Calculated properties

PdPt5Fe2 [I4/mmm] was studied in PET-OMat-S (machine-learned potential) (remark: not the ground state), where its volume equals 15 Å³ per atom.

La6PdZn [I4/mmm] was studied in r2SCAN meta-GGA, where its formation energy equals -0.3 eV per atom.

Within r²SCAN+U, Ac2CuO4 [I4/mmm, tetragonal] is found to have a volume of 15 Å³ per atom.

Within HSE06 hybrid DFT, C14H14IN3 [P-1, triclinic] is found to have a calculated band gap of 2.4 eV.

Sr7Pd2Ag2 [Imm2, orthorhombic] was studied in r2SCAN meta-GGA, where its electrons per atom (filled shells, Pd 4d) equals 9.7, its band centre from the Fermi level (filled shells, Pd 4d) equals -2.70 eV, its electrons per atom (filled shells, Ag 4d) equals 9.9 and its band centre from the Fermi level (filled shells, Ag 4d) equals -5.02 eV.

Within r2SCAN meta-GGA, LiC5 [C2/m, monoclinic] is found to have a formation energy of 0.0 eV per atom.

Hf2Ge [P-62m, hexagonal] was studied in r2SCAN meta-GGA, where its states at the Fermi level equals 0.34 per eV per atom.

Ba2LaTaO6 [C2/m] was studied in DD-r²SCANH, where its calculated smallest direct gap equals 6.131 eV.

Within r²SCAN+rVV10 shifted to the HSE06 gap, RbLaSiS4 [Pnma] is found to have an onset of direct absorption at 1 per μm of 3.78 eV, a calculated onset above band gap of 0.10 eV, an onset of direct absorption at 10 per μm of 4.41 eV, a direct absorption at 589 nm of 0.00 per μm and an efficiency of an ideal solar cell 0.5 μm thick by direct absorption of 0.3 %.

Zr5NiAs3 [P63/mcm] was studied in r2SCAN meta-GGA, where its absorption of a small sphere in water (400 to 700 nm) equals 15 μm²/μm³ and its absorption of a small sphere in water (700 to 1350 nm) equals 5.3 μm²/μm³.

Within PET-OMat-S (machine-learned potential), Co5IrNi2Si4 [I-42m] is found to have a bulk modulus of 184 GPa.

Within r²SCAN+rVV10, Ag2CdSnTe3S (010) [Cm, monoclinic] (Ag termination above 2 Te, from the bulk band edges) is found to have a surface ionization energy of 5.4 eV.

SrLi6F8 [R-3] was studied in DFT (PBEsol), where its formation energy equals -3.1 eV per atom.

Ti2NbV2Fe [C2/m] was studied in DFT (PBEsol) (remark: doubtful: the average over energy may be far from the value at the Fermi level itself, and can even change the other way), where its density of states within about 0.2 eV of the Fermi level equals 0.816 states/eV per atom.

Na2SrSnTe4 [I-42m] was studied in DFT (PBEsol), where its lowest optical phonon at the zone centre (negative if imaginary) equals 42.12 cm⁻¹.

PdZn3 (100) [I4/mmm, tetragonal] (3.8 Å thick film) was studied in DFT (PBEsol), where its surface energy equals 1.3 J/m².

Within r2SCAN meta-GGA, the (001) surface of Li2SnS3 [C2/c] (ending in half a plane of Li over 3 S) is found to have a tensile surface stress averaged over directions of -0.6 N/m.

Within r2SCAN meta-GGA, Cu2MgSiSe2S2 [Fmm2] is found to have a shear modulus of 29.1 GPa, a Young's modulus of 77.1 GPa, a Poisson ratio of 0.32, a density of 4.13 g/cm³, a hydrostatic bulk modulus of 72.8 GPa and a universal anisotropy index of 0.76.

Ca2TeCl2 (11-20) [P-3m1, trigonal] (9.0 Å thick film) was studied in vdW-DF3-opt2, where its surface electron affinity equals 2.5 eV.

Within r²SCAN+rVV10, Cmcm ScGe2(010) grown on P6_3/mmc C(0001) is found to have a work of separation of 0.785 J/m², a shortest distance across of 2.57 Å and a contact potential of -1.38 eV.

Within r²SCAN+rVV10 with HSE06 band edges, Ni(001) on top of SiC(110) (zinc blende type) is found to have an electron barrier of 0.67 eV. In experiments on Ni on SiC (4H), the Schottky barrier for electrons is 1.78 eV (film, 298 K, n-type epilayer 20 um, C-V).

Within r2SCAN meta-GGA, PuNi3-type YIr3 (10-11) is found to have a surface energy of 2.1 J/m².

Sr3Ta6Si4O26 [P-62m] (at 300 K) was studied in r2SCAN meta-GGA, where its cubic forces at classical thermal displacements percent of harmonic equals 14, its four phonon percent of heat carrying phonons scattering equals 18 and its tunnelling percent of conductivity equals 51.

Within r²SCAN with HSE06 band edges, substitutional Zr on the Lu site in Fr3Lu(PO4)2 [P-3m1, trigonal] is found to have a zero phonon line (hole capture at charge 0) of 4.88 eV, a mean phonon energy (hole capture at charge 0) of 82 meV, an emission peak if radiative (hole capture at charge 0) of 3.51 eV and an emission width at 300 K (hole capture at charge 0) of 0.82 eV.

Am(CN2)Cl [P21/m] was studied in r2SCAN meta-GGA, where its electron density of states mass equals 9.6 m_e, its effective density of conduction states at 300 K equals 7.5e+20 per cm³, its distance to the next conduction band of its spin equals 0.00 eV, its distance to the conduction bottom of the other spin equals 2.66 eV, its hole mass equals 2.1 m_e and its hole density of states mass equals 2.2 m_e.

Within r2SCAN meta-GGA, Ag2TiCl6 [R-3] (on the lattice of Ag2ZrCl6) (remark: without LO-TO splitting) is found to have a highest zone-center phonon frequency of 313 cm⁻¹.

Ca2AuIn3 [Cm, monoclinic] was studied in DFT (PBEsol), where its bulk modulus equals 53 GPa.

La3Pd4P4 (107) [Immm, orthorhombic] was studied in the study of adsorption in HSE06 (starting from r²SCAN's structures), where its adsorption energy of H by HSE06 equals -0.96 eV, its adsorption energy of S by HSE06 equals -2.328 eV and its adsorption energy of H less that of S by HSE06 equals 1.37 eV.

Sc2Ru5B2As [P4/mbm, tetragonal] was studied in r2SCAN meta-GGA, where its unscreened plasma energy of free electrons equals 3.76 eV, its least unscreened plasma energy over polarisations equals 2.60 eV, its lowest plasmon equals 22.37 eV, its sunlight absorbed by an opaque piece equals 48 %, its daylight through a 10 nm film equals 26 % and its width of hyperbolic range equals 0.00 eV.

Within r²SCAN+U, Ni4GeVO8 [I-4m2, tetragonal] is found to have a calculated least direct gap of 1.18 eV.

Within r²SCAN+rVV10, Fm-3m LaSe(100) grown on I23 Bi12SiO20(100) (remark: this method failed a lab check: work of separation) is found to have a work of separation of 1.92 J/m².

NbGaSi [Cmcm, orthorhombic] was studied in r²SCAN with the coupling to phonons, where its Sommerfeld coefficient γ in r2SCAN, with any correction for spin-orbit coupling equals 1.81 mJ/(mol K²).